Simulation summary

According to r2SCAN+rVV10, Co2WTeO8 [No. 3] (remark: another spin order may be lower) has a magnetic moment of 6.0 μB per formula unit.
According to r2SCAN meta-GGA, Na3SrMnO5 [No. 1] has a magnetic moment of 0.00 μB per formula unit.
According to r2SCAN+rVV10, RbNaSnSe2 [No. 62] has a magnetic moment of 0.00 μB per formula unit.
At the rev-vdW-DF2 level, ZrCl3 [No. 193] shows a net moment per formula unit of 0.00 μB.
At the HSEsol level, Sr2ScRuO6 [No. 225] (remark: not the ground state) shows a magnetic moment per formula unit of 3.0 μB.
At the GGA-PBEsol level, Ba3CaTi4O10 [No. 139] shows a total spin moment of 0.41 μB per formula unit.
At the GGA-PBEsol level, weberite Na2NiGaF7 (remark: not the ground state) shows a total magnetic moment of 2.00 μB per formula unit.
According to r2SCAN+rVV10, Sc3GaO [No. 221] has a magnetic moment per formula unit of 0.00 μB.
At the DFT-LDA level, MnSnN2 [No. 156] (remark: another spin order may be lower) shows a magnetic moment per formula unit of 1.83 μB.
According to B3LYP, AlB2-type MnB2 [P6/mmm] (remark: in its own antiferromagnetic order) has a net moment of 0.00 μB/formula unit.
At the HSE06 hybrid DFT level, GeB4O7 [No. 31] shows a M_tot per f.u. of 0.00 μ_B.
According to r2SCAN meta-GGA, WMoBC [No. 63] has a net magnetisation of 0.00 μB per formula unit.